Simulation summary

- PbSnSb2O8 (C2/m): r2SCAN calculated lowest direct bandgap 2.289 eV
- magnesium iron germanide MgFe₆Ge₄ (R3̄m): r2SCAN mean atomic volume 13.6 A^3/atom
- Pd₂AgY₃Si₂Ge (Amm2), +3% uniaxial deformation along [100]: SevenNet-0 (machine-learned potential) mean atomic volume 19.7 A^3/atom
- beta-K2SO4-type ZnCs₂Cl₄, (100) surface, Cl termination above Cs: r2SCAN+rVV10 outward relaxation of surface Cl atoms relative to the slab center -0.09 Å
- NiSi/InAlAs₂(001) Schottky contact: r2SCAN with HSE06 band edges (remark: this method failed a lab check: a barrier's change between two contacts on one III–V crystal; this method failed a lab check: a barrier's change between two nitrides or other such compounds on Si or Ge) n-type barrier height 0.59 eV, p-type barrier height 0.77 eV
- Tl2CdVF6 (Fm-3m): r2SCAN+U effective mass of electrons 0.50 m₀
- TcIrSi3 (P-4c2): r2SCAN formation enthalpy -0.58 eV atom⁻¹
- VCoIrZn intermetallic (F4̄3m): r2SCAN average QTAIM atomic volume of V 9.2 Å3, average QTAIM atomic volume of Co 11.9 Å3, average QTAIM atomic volume of Ir 19.7 Å3, average QTAIM atomic volume of Zn 10.5 Å3
- CuAu6 (R-3m): r2SCAN D(E_F) with spin-orbit interaction 0.28 per eV per atom
- nickel iridium oxide NiIrO₄ (I4₁md): r2SCAN+U ε_2 at 0.5 eV excluding the intraband (Drude) term 67, ε_2 at 0.75 eV excluding the intraband (Drude) term 33, ε_2 at 1 eV excluding the intraband (Drude) term 25, ε_2 at 1.25 eV excluding the intraband (Drude) term 18, ε_2 at 1.5 eV excluding the intraband (Drude) term 10, ε_2 at 2 eV excluding the intraband (Drude) term 9.1
- V₁₂Pt₃Al intermetallic (Pmmm): r2SCAN resistivity–mean free path product along the worst axis 27.0 ×10⁻¹⁶ Ω m²
- Ba4Pd2Cu (Cm): r2SCAN mean Bader effective charge Q_B of Ba 0.99 e, mean Bader effective charge Q_B of Pd -1.43 e, mean Bader effective charge Q_B of Cu -1.09 e
- ordered Ge₀.₃₁₂₅Si₀.₆₈₇₅ (Cm), substitutional arsenic on the germanium site, Wyck. 2a, frac. coords. 0.87 0 0.06, most defect-favoring growth limit: r2SCAN with HSE06 band edges defect formation energy at the valence band maximum (q = +1) -0.07 eV, defect formation energy at the valence band maximum (q = 0) 0.95 eV
- thallium mercury tin telluride Tl₂HgSnTe₄ (I4̄2m): HSE06 calculated smallest direct band-gap energy E_g,dir 0.81 eV, calculated band gap with SOC 0.38 eV, calculated direct band gap with SOC 0.66 eV
- scandium nickel telluride Sc₁₂Ni₆Te (Im3̄): r2SCAN+rVV10 modulus of rigidity 33 GPa, E-modulus 87 GPa
- AgNO3 (R-3c): HSE06 mass per unit volume 4.072 g/cm^3, average nearest-neighbor distance ⟨d_NN⟩ 1.502 Å, lattice parameter along the a axis 5.225 Å, unit-cell edge length c 17.58 Å, average bond length from Ag to its 6 closest atoms 2.505 Å [lab value: a = 5.168, c = 16.903 Å (calcite type, 423 K); AgNO3 (orthorhombic, Pbca): density = 4352 kg/m³ (293 K)]